Q: What does GGA-PBE give for lithium orthosilicate (Cmcm)?
A: The unit cell volume (Z = 4) is 332.1 Å³ and the volume per atom is 9.224 Å³.

Task: estimate the HISS result for NbGa (Cmcm).
Answer: unit cell volume (Z = 4) 129.7 Å³

Q: What does r2SCAN+U give for V2CrRbO7 (P2/c)?
A: The unit cell volume (Z = 2) is 275.9 Å³.

Task: estimate the GGA-PBE result for HfCaSb2S2 (P4mm).
Answer: unit cell volume (Z = 1) 141.2 Å³